Task: estimate the PBEsol result for zinc-blende boron nitride (-4.5% biaxial strain in the (001) plane, other dimensions held).
Answer: frequency of the lowest Γ-point optical mode (negative values denote imaginary frequencies) 1157 1/cm

Task: estimate the PBEsol result for matlockite-type BaFCl (P4/nmm).
Answer: frequency of the lowest Γ-point optical mode (negative values denote imaginary frequencies) 80.22 1/cm, average lattice thermal conductivity at 300 K 2.720 W m⁻¹ K⁻¹, lattice contribution to the thermal conductivity normal to the c axis at 300 K 3.086 W m⁻¹ K⁻¹, κL along the c axis at 300 K 1.989 W m⁻¹ K⁻¹ and mean phonon thermal conductivity κph at 300 K, excluding phonon-isotope scattering 2.733 W m⁻¹ K⁻¹

Task: estimate the PBEsol result for tetragonal Bi2GaAu (#123).
Answer: frequency of the lowest Γ-point optical mode (negative values denote imaginary frequencies) 13.17 1/cm

Q: What does vdW-DF-cx give for orthorhombic InCuAgRh (#47)?
A: The frequency of the lowest Γ-point optical mode (negative values denote imaginary frequencies) is 112.5 1/cm.

Task: estimate the rev-vdW-DF2 result for CdCl2-type cadmium(II) bromide (#166) (+2.4% biaxial strain in the (0001) plane).
Answer: frequency of the lowest Γ-point optical mode (negative values denote imaginary frequencies) 75.55 1/cm, average lattice thermal conductivity at 300 K 1.210 W m⁻¹ K⁻¹, lattice contribution to the thermal conductivity normal to the c axis at 300 K 1.517 W m⁻¹ K⁻¹, κL along the c axis at 300 K 0.598 W m⁻¹ K⁻¹ and mean phonon thermal conductivity κph at 300 K, excluding phonon-isotope scattering 1.213 W m⁻¹ K⁻¹

Task: estimate the PET-OMat-S (machine-learned potential) result for an atomically thin sheet of BiSbS3.
Answer: frequency of the lowest Γ-point optical mode (negative values denote imaginary frequencies) 41.86 1/cm

Q: What does r2SCAN give for L11 PtCu (R-3m)?
A: The frequency of the lowest Γ-point optical mode (negative values denote imaginary frequencies) is 111.8 1/cm.

Q: What does vdW-DF-cx give for HfPtSi (F-43m)?
A: The frequency of the lowest Γ-point optical mode (negative values denote imaginary frequencies) is 185.8 1/cm.